First-principles data

Within r²SCAN, Nb6FeGa2 (P-62m) is found to have a plasma energy of 3.53 eV, a v_F,rms of 3.63 ×10⁵ m/s, a ρ_0λ product of 15.3 ×10⁻¹⁶ Ω m², an ω_p,min of 2.34 eV, a largest intraband plasma frequency of 5.14 eV and a ρ × λ (best axis) of 7.47 ×10⁻¹⁶ Ω m².
Mg2RuGa3 (Cmcm) was studied in r²SCAN, where its unscreened plasma energy of the conduction electrons equals 4.12 eV, its minimum principal-axis bare plasma energy ħω_p,min equals 3.54 eV, its lowest plasmon excitation energy equals 15.09 eV, its opaque-surface solar absorptance α_sol equals 47 %, its luminous transmittance of a 10 nm thick film equals 23 % and its hyperbolic bandwidth equals 0.00 eV.
CdIn2GeN4 (Pnma) was studied in DD-r2SCANH with spin-orbit coupling, where its calculated VBM–CBM gap equals 1.51 eV.
Sr2Pd4AlSn3 (P-4m2) was studied in r²SCAN, where its Im ε_inter at ħω = 3 eV equals 5.1 and its Im ε_inter at ħω = 5 eV equals 5.9.
Within r²SCAN, LaMn2Ir3 (P6/mmm) is found to have an elastic constant C11 of 264 GPa, an elastic constant C12 of 104 GPa, an elastic constant C13 of 122 GPa, an elastic constant C33 of 307 GPa and an elastic constant C44 of 75.5 GPa.
Pd3CuAs (P21/m) was studied in r²SCAN, where its per-atom electron population of the occupied As(4p) states equals 3.4 and its band center ε_4p − E_F of occupied As states equals -4.91 eV.
La6Ge3SeS2 (C2/m) was studied in r2SCAN+rVV10, where its color coordinate L* equals 62, its a* equals 4, its yellowness (b*) equals -4 and its CIE 1976 a,b chroma equals 6.
HfO2 (Pca21) (T = 600 K) was studied in r²SCAN, where its median phonon mean free path for heat conduction equals 17 nm, its median speed of heat-carrying phonons equals 2.9 km s⁻¹ and its median relaxation time of heat-carrying phonons equals 5.2 ps.
Cs3Fe2S4 (Pnma) was studied in r2SCAN+rVV10, where its one-dimensional rms displacement of Cs atoms at 298 K equals 0.159 Å, its one-dimensional rms displacement of Fe atoms at 298 K equals 0.112 Å and its one-dimensional rms displacement of S atoms at 298 K equals 0.128 Å.
Within HSE, the (110) surface of Rh2CoSe6 (C2/m) (10.7 Å film) is found to have a workfunction of 5.38 eV.
CsAgPdF6 (P312) was studied in r²SCAN, where its cell volume per atom equals 20.8 Å3/atom.
Within r²SCAN, Nb3Fe7CoAl (P3m1) is found to have an unsigned quadrupole coupling constant (QCC) of Al of 0.620 MHz and a max. NQR freq. (Al) of 0.186 MHz.
Within r2SCAN with HSE06 band edges, interstitial Sr in Sr7GeN6 (Pbcn) (in equilibrium with the phases into which the crystal would decompose) (remark: further charges may be stable) is found to have a defect formation energy at the valence band maximum (q = +2) of -0.37 eV, a defect formation energy at the valence band maximum (q = +1) of 1.73 eV and a defect formation energy at the valence band maximum (q = 0) of 3.88 eV.
Within r²SCAN, RhF4 (Fdd2) (T = 300 K) is found to have a median phonon mean free path for heat conduction of 36 nm, a median speed of heat-carrying phonons of 2.3 km s⁻¹ and a median relaxation time of heat-carrying phonons of 13 ps.
Cs3IrH6 (Fm-3m) was studied in r²SCAN, where its conduction-band density-of-states effective mass equals 1.2 mₑ, its conduction-band effective DOS at room temperature equals 3.1e+19 cm^-3, its gap to the next-higher conduction band equals 0.00 eV, its effective hole mass equals 25 mₑ, its density-of-states mass m_d* for holes equals 30 mₑ and its valence-band effective DOS at room temperature equals 4.1e+21 cm^-3.
Within r²SCAN, Ir8Cu (I4/mmm) is found to have a second-order elastic constant C33 of 556.6 GPa, a second-order elastic constant C44 of 205.1 GPa, a Voigt-Reuss-Hill Poisson ratio ν_VRH of 0.275, a polycrystalline longitudinal elastic wave velocity v_l of 5.253 km s⁻¹, a shear sound speed (polycrystalline) of 2.925 km s⁻¹ and an elastic-constant Debye temperature T_D of 402.2 K.
La6IrTe2 (P-62m) was studied in r2SCAN+rVV10, where its elastic constant C11 equals 87.4 GPa, its elastic constant C12 equals 40.0 GPa, its elastic constant C13 equals 31.8 GPa, its elastic constant C33 equals 90.6 GPa and its elastic constant C44 equals 35.7 GPa.
Within r2SCAN+U, CaFeO2 (P-421m) (T = 600 K) is found to have a cubic-to-harmonic force ratio in percent at classical thermal displacements of 25, a four-phonon percentage of the total scattering rate of heat-carrying phonons of 11 and a coherence contribution to lattice thermal conductivity in percent of 15.
CuAlZrS4 (Imma) was studied in r²SCAN, where its one-dimensional rms displacement of Cu atoms at 298 K equals 0.110 Å, its one-dimensional rms displacement of Al atoms at 298 K equals 0.099 Å, its one-dimensional rms displacement of Zr atoms at 298 K equals 0.105 Å and its one-dimensional rms displacement of S atoms at 298 K equals 0.088 Å.
Within r²SCAN, Sr4SnN4 (P-1) is found to have an elastic constant C44 of 31.2 GPa, an elastic constant C55 of 35.5 GPa, an elastic constant C66 of 44.7 GPa, an elastic constant C14 of -4.8 GPa, an elastic constant C15 of 7.0 GPa and an elastic constant C16 of -5.8 GPa.
K2Th(AsO4)2 (P21/c) was studied in r²SCAN, where its elastic constant C11 equals 81.0 GPa, its elastic constant C12 equals 39.5 GPa, its elastic constant C13 equals 22.5 GPa, its elastic constant C22 equals 124 GPa, its elastic constant C23 equals 20.1 GPa and its elastic constant C33 equals 86.8 GPa.
Within r²SCAN, Ti4Mo2C3S3 (C2/c) is found to have a calculated VBM–CBM gap of 0.00 eV.
The V_Ca-F_i complex in CaF2 (Fm-3m) was studied in HSE, where its μ_spin(q = 0) equals 1 Bohr magnetons, its μ_spin(q = -1) equals 0 Bohr magnetons and its μ_spin(q = -2) equals 1 Bohr magnetons.
Within r2SCAN+rVV10 and r2SCAN, Ag2SiTe2Se (Cmc21) is found to have an elastic constant C44 of 10.4 GPa, an elastic constant C55 of 14.0 GPa and an elastic constant C66 of 13.0 GPa.
Within HSE, MoPd7 (I4/mmm) is found to have a lowest zone-centre optic mode frequency (negative when imaginary) of 97.26 cm⁻¹.
CuAlGeS4 (I-4) was studied in r²SCAN, where its electron effective mass equals 0.55 mₑ.
Within r²SCAN, Sr2Cu4BiAs3 (P-4m2) is found to have a modulus of rigidity of 26.2 GPa, a Young's modulus of 70.6 GPa, a Poisson's ratio of 0.35, a calculated density of 7.15 g/cm^3, a K of 75.9 GPa and a universal elastic anisotropy index of 0.18.
Within r²SCAN, LaPtGa2Al4 (P4/mmm) is found to have a plasma energy of 4.16 eV, a v_F,rms of 8.09 ×10⁵ m/s, a ρ_0λ product of 24.4 ×10⁻¹⁶ Ω m², an ω_p,min of 3.53 eV, a largest intraband plasma frequency of 4.45 eV and a ρ × λ (best axis) of 22.4 ×10⁻¹⁶ Ω m².
Li_Zn in MgZnSi2As4 (I-4) was studied in the study of a defect (r2SCAN, against HSE06's band edges), where its defect formation energy E_f (E_F at midgap, most favorable chemical potentials) equals 0.08 eV and its formation energy of the defect on its preferred site (Fermi level at midgap, most favourable chemical potentials) equals 0.08 eV.
Within r²SCAN, Ra2YO3Cl (P4/nmm) is found to have a ΔE_hull of 0.0 meV/atom, an atomisation energy per atom of 5.58 eV atom⁻¹, a calculated density of 6.85 g/cm^3 and a formation energy E_f calculated with spin–orbit coupling (SOC) of -3.165 eV atom⁻¹.
Ca_La (18-fold site) in La2CoPd3Ge4 (P4mm) (sublattice concentration 1/8) was studied in GGA-PBEsol, where its D(E) averaged from about 0.4 eV below to about 0.4 eV above E_F equals 0.654 states/eV per atom.
Within r²SCAN, F_i in hexagonal GaN (remark: F_i can rearrange into a lower defect) is found to have a metastable (+/0) defect level above the top of the valence band of 0.05 eV and a metastable (0/-) defect level above the top of the valence band of 0.16 eV.